First-principles data

crystal & symmetry & theory & result \\
\hline
Pd & Cmcm & DFT-PBEsol & unit cell volume (4 atoms) 61.22 Å³; volume per atom 15.30 Å³ \\
Ga$_2$LaMg & P4/mmm & DFT-r2SCAN & unit cell volume (4 atoms) 93.10 Å³; volume per atom 23.28 Å³ \\
WP & P$\bar{6}$m2 & MACE-MPA-0 (machine-learned potential) & unit cell volume (Z = 1) 28.77 Å³ \\
MgLiF$_3$ & Pm$\bar{3}$m & PET-MAD-S 1.6 (machine-learned potential) & unit cell volume 45.67 Å³; number of atoms in the cell 5 \\
Al$_3$Ni$_3$Ge$_4$ & Im$\bar{3}$m & DFT-r2SCAN & unit cell volume (Z = 4) 588.4 Å³ \\
ScLiK$_2$Sb$_2$ & P$\bar{4}$m2 & DFT-r2SCAN & unit cell volume (6 atoms) 190.7 Å³ \\
AgLuTe$_2$ & R$\bar{3}$m & r²SCAN+rVV10 & unit cell volume (hexagonal axes, 12 atoms) 336.1 Å³ \\
AlCu & Pm$\bar{3}$m & DFT-PBE & unit cell volume (Z = 1) 26.85 Å³; volume per atom 13.43 Å³ \\
Si$_2$SSe$_3$ & Cm & HSE06+D3 & unit cell volume 349.3 Å³; number of formula units Z 2 \\
Pb$_2$SnSiGe$_4$ & I$\bar{4}$ & DFT-r2SCAN & unit cell volume 448.2 Å³; number of formula units Z 2; volume per atom 28.01 Å³ \\
MgHg3Se2Te2 & Cmm2 & DFT-PBEsol & unit cell volume 497.9 Å³; number of atoms in the cell 16 \\
Si$_2$BP & Pna2$_1$ & DFT-r2SCAN & unit cell volume (16 atoms) 243.0 Å³ \\
Ag2Pt5 & I4/mmm & PET-MAD-S 1.6 (machine-learned potential) & unit cell volume 222.6 Å³; number of formula units Z 2 \\
ScMo2B6 & P6/mmm & SevenNet-l3i5 (machine-learned potential) & unit cell volume 162.9 Å³; number of formula units Z 2 \\
TiRuBi$_2$O$_6$ & C2/m & TPSS & unit cell volume (Z = 2) 251.7 Å³ \\
LaTa2O6 & Cmmm & DFT-r2SCAN & unit cell volume (36 atoms) 498.2 Å³ \\